| compound | symmetry | functional | result |
|---|---|---|---|
| ZnTa2Ti2 | No. 69 | r²SCAN | interband imaginary permittivity ε″ at 3 eV 14; interband imaginary permittivity ε″ at 5 eV 10 |
| Pt6MgLa2B | No. 166 | r²SCAN | interband imaginary permittivity ε″ at 3 eV 14; interband imaginary permittivity ε″ at 5 eV 8.9 |
| Ga3Cu2Mg | No. 71 | r²SCAN | interband imaginary permittivity ε″ at 3 eV 13; interband imaginary permittivity ε″ at 5 eV 5.0 |
| AuNi4Y2As3 | No. 115 | r²SCAN | interband imaginary permittivity ε″ at 0.5 eV 64; interband imaginary permittivity ε″ at 0.75 eV 38; interband imaginary permittivity ε″ at 1 eV 27; interband imaginary permittivity ε″ at 1.25 eV 24; interband imaginary permittivity ε″ at 1.5 eV 18; interband imaginary permittivity ε″ at 2 eV 13 |
| Sr2Ir3ZnGa4 | P-4m2 | r²SCAN | interband imaginary permittivity ε″ at 3 eV 10; interband imaginary permittivity ε″ at 5 eV 5.0 |
| Pt4Ru2W | No. 12 | r²SCAN | interband imaginary permittivity ε″ at 3 eV 21; interband imaginary permittivity ε″ at 5 eV 7.2 |
| Cu4Au4Ge | I4/mmm | r²SCAN | interband imaginary permittivity ε″ at 3 eV 7.8; interband imaginary permittivity ε″ at 5 eV 5.1 |
| Al3Au2Ca2 | No. 12 | r²SCAN | interband imaginary permittivity ε″ at 0.5 eV 56; interband imaginary permittivity ε″ at 0.75 eV 38; interband imaginary permittivity ε″ at 1 eV 24; interband imaginary permittivity ε″ at 1.25 eV 24; interband imaginary permittivity ε″ at 1.5 eV 24; interband imaginary permittivity ε″ at 2 eV 17 |
| NiFe2Ti | No. 123 | r²SCAN | interband imaginary permittivity ε″ at 0.5 eV 29; interband imaginary permittivity ε″ at 0.75 eV 29; interband imaginary permittivity ε″ at 1 eV 27; interband imaginary permittivity ε″ at 1.25 eV 29; interband imaginary permittivity ε″ at 1.5 eV 34; interband imaginary permittivity ε″ at 2 eV 34 |
| Ir2NiHf | No. 123 | r²SCAN | interband imaginary permittivity ε″ at 0.5 eV 40; interband imaginary permittivity ε″ at 0.75 eV 52; interband imaginary permittivity ε″ at 1 eV 37; interband imaginary permittivity ε″ at 1.25 eV 28; interband imaginary permittivity ε″ at 1.5 eV 29; interband imaginary permittivity ε″ at 2 eV 18 |
| Zn3Rh5 | No. 65 | r²SCAN | interband imaginary permittivity ε″ at 3 eV 13; interband imaginary permittivity ε″ at 5 eV 6.1 |
| TaRhGa | P63/mmc | r²SCAN | interband imaginary permittivity ε″ at 3 eV 16; interband imaginary permittivity ε″ at 5 eV 10 |